Zr3C2N (I4/mmm) / optB86b-vdW / cell volume V: 151.6 Å³ / number of formula units Z: 2
InYBa2Te5 (Cmc2_1) / vdW-DF-cx / unit cell volume (Z = 4): 1265 Å³
Al6Ir (I4/mmm) / PET-OMat-S (machine-learned potential) / volume of the conventional unit cell (14 atoms): 221.5 Å³
Sr2YInAg2Se6 (Cm) / PBEsol / volume of the conventional unit cell (Z = 2): 595.1 Å³
Gd3WB7 (Cmcm) / PBE+U / volume of the unit cell: 541.2 Å³ / number of atoms in the cell: 44
rutile TaO2 / SevenNet-l3i5 (machine-learned potential) / volume of the unit cell (Z = 2): 72.07 Å³ / volume per atom: 12.01 Å³
AlInCu2S4 (I-4) / HSE06 / cell volume V (16 atoms): 321.1 Å³
ZnGeI2F2 (C2) / r2SCAN+rVV10 / cell volume V: 337.7 Å³ / number of atoms in the cell: 12 / volume per atom: 28.14 Å³
CuMoCa2N2 (Pmmm) / r2SCAN / unit cell volume (Z = 1): 98.74 Å³
K2CsP (Fm-3m) / r2SCAN+rVV10 / cell volume V (Z = 4): 519.7 Å³
Sn3PdInNi6Sb (Pmm2) / PET-OMat-S (machine-learned potential) / unit cell volume: 203.5 Å³ / number of atoms in the cell: 12
Sn2Mg2ScLi (P-4m2) / r2SCAN / unit cell volume: 152.8 Å³ / number of atoms in the cell: 6